Simulation summary

Calculations on Zr3Pd2PtIn3 (P-62m) with r2SCAN meta-GGA yield a 5s orbital population per In atom (occupied states) of 1.1, a DOS-weighted average of E − EF over occupied In 5s states of -6.38 eV, a 5p orbital population per In atom (occupied states) of 2.4 and a DOS-weighted average of E − EF over occupied In 5p states of -2.95 eV.